HSE06 predicts that PdTl2Br2Cl4 (I4/mmm) has a conventional cell volume of 519.8 Å³ and a number of atoms in the cell of 18.
r²SCAN gives AgHgGaS3 (Cm) a unit-cell volume of 276.0 Å³ and a number of atoms in the cell of 12.
LDA gives Mg2HgZnSe4 (I-42m) a unit-cell volume of 400.3 Å³ and a number of formula units Z of 2.
r2SCAN+D4 predicts that bismuth disulfide (C2/m) has a cell volume V of 578.2 Å³, a number of formula units Z of 8 and a volume per atom of 24.09 Å³.
r²SCAN gives tungsten trioxide (P6) a unit-cell volume of 1447 Å³ and a number of formula units Z of 18.
r²SCAN predicts that BaAgH3 (Pm-3m) has a volume of the unit cell of 69.25 Å³ and a number of formula units Z of 1.
LDA gives Ba2Li (I4/mcm) a cell volume of 530.4 Å³ and a number of atoms in the cell of 12.
optB88-vdW gives SnReS4 (R3m) a volume of the conventional unit cell (hexagonal axes) of 367.9 Å³, a number of formula units Z of 3 and a volume per atom of 20.44 Å³.
SevenNet-0 (machine-learned potential) predicts that RbClF (I4/mmm) has a cell volume of 316.7 Å³, a number of formula units Z of 4 and a volume per atom of 26.39 Å³.
PBE gives potassium hexabromoplatinate(IV) (P4/mnc) a cell volume of 590.6 Å³ and a number of atoms in the cell of 18.
PBE0 gives KTlAg4Nb2S8 (Pm) a unit-cell volume of 472.4 Å³ and a number of formula units Z of 1.
PBEsol predicts that ordered SnZnSe0.25S0.25Te1.5 (P-1) has a cell volume V (16 atoms) of 410.9 Å³.
LDA gives ordered Al0.5In0.5P (P-4m2) a volume of the unit cell of 89.10 Å³ and a number of atoms in the cell of 4.
r²SCAN gives Bi4Ir6O19 (I23) a volume of the unit cell of 727.9 Å³ and a number of formula units Z of 2.
PBE predicts that lithium metatitanate (C2/c) has a unit-cell volume (Z = 4) of 212.2 Å³.
PBEsol predicts that Ru2CoPdSi8 (R3m) has a unit cell volume (hexagonal axes, 36 atoms) of 518.0 Å³.
r²SCAN gives CaFeIrSi2 (I-4m2) a conventional cell volume of 162.5 Å³ and a number of formula units Z of 2.
HISS predicts that FeMn2PtNi4 (Pmmm) (remark: not the ground state) has a cell volume (Z = 1) of 106.2 Å³.
MACE-MPA-0 (machine-learned potential) predicts that BaPt2Si (Pmmn) has a unit cell volume of 186.5 Å³ and a number of formula units Z of 2.
SCAN gives D024 ZrPd3 (P63/mmc) a cell volume (16 atoms) of 253.4 Å³ and a volume per atom of 15.84 Å³.
HSE06+D3 gives titanium trisulfide (P21/m) a unit cell volume (8 atoms) of 147.6 Å³.
r²SCAN gives SiP (P42/m) a unit cell volume of 168.6 Å³, a number of atoms in the cell of 8 and a volume per atom of 21.08 Å³.
PBE gives cupric oxide (P42/mmc) a unit cell volume (Z = 2) of 44.79 Å³ and a volume per atom of 11.20 Å³.
r2SCAN+D3 predicts that marcasite-type OsP2 (Pnnm) has a volume of the unit cell of 87.60 Å³ and a number of formula units Z of 2.